Computed values

Ti$_{8}$C$_{4}$ON$_{3}$ (space group R$\bar{3}$m, #166) by DFT (r2SCAN) → zz component of the O electric-field-gradient tensor in its principal axis system -0.44 ×10²¹ V/m², quadrupole asymmetry parameter for oxygen 0.00, modulus of the oxygen nuclear quadrupole coupling e²Qq/h 0.270 MHz, maximum oxygen nuclear quadrupole resonance (NQR) frequency 0.081 MHz, zz component of the N electric-field-gradient tensor in its principal axis system -0.30 ×10²¹ V/m², quadrupole asymmetry parameter for nitrogen 0.54
VZrCl$_{6}$ (space group P$\bar{3}$1c, #163) by r2SCAN+U+rVV10 → D$_{calc}$ 2.99 g/cc, energy relative to competing phases -12 meV/atom
Ag2CdSiTeSe3 (space group Cm), Se vacancy, site 2a at 0.85 0 0.7 by r2SCAN+rVV10 with HSE06 band edges → E$_{ZPL}$ (hole capture, initial charge -1) 1.02 eV, Franck-Condon shift d$_{FC}$ for capture of a hole by a center of charge -1 0.17 eV, mean phonon energy ħω for hole capture at q = -1 26 meV, classical barrier ΔE$_{b}$ for non-radiative hole capture in the -1 charge state 1.03 eV, peak emission energy E$_{em}$ for hole capture at charge -1 (if radiative) 0.84 eV, spectral width of the emission at T = 300 K (h⁺ capture, initial q = -1) 0.23 eV
PtMgP (space group Pnma, #62), no spin by DFT (r2SCAN) → enthalpy of formation -0.70 eV per atom
Cu$_{4}$Zr$_{6}$TiSc (space group I4mm, #107), +1.2% biaxial strain in the (001) plane by r2SCAN+SOC → calculated energy band gap 0.00 eV
KHgAlF6 (space group P-31c) by DFT (r2SCAN) → avg. Bader charge (K) 0.92 e, avg. Bader charge (Hg) 1.35 e, avg. Bader charge (Al) 2.63 e, avg. Bader charge (F) -0.82 e
Ba$_{4}$NaF$_{10}$ (space group C2/m, #12) by DFT (r2SCAN) → hole effective mass along a 9.9 m_e, b-axis hole effective mass 10 m_e
NpLiCsBr$_{6}$ (space group P$\bar{3}$1c, #163) by r2SCAN+U → energy above the convex hull 30 meV/atom, D$_{calc}$ 3.91 g/cc
BaP (space group P$\bar{6}$2m, #189) by r2SCAN and r2SCAN+rVV10 → largest linear electro-optic coefficient 0.27 pm/V, max. electro-optic FOM (n³r) 4.43 pm/V, maximum electro-optic figure of merit n³r/ε (ε along the field) 0.40 pm/V
Sc$_{6}$PTe$_{3}$Se$_{2}$ (10$\bar{1}$) (space group C2/m, #12), outermost layer Sc, subsurface 2 Sc by DFT (r2SCAN) → surface energy σ 0.55 J m-2
Ti3CrGe8 (space group C222) by DFT-PBEsol → bulk modulus 121 GPa
Pt$_{3}$HfS$_{8}$ (space group C2/m, #12), 2D sheet, 1 layer by rVV10 → orientationally averaged effective hole mass (harmonic average) 1.118 m_e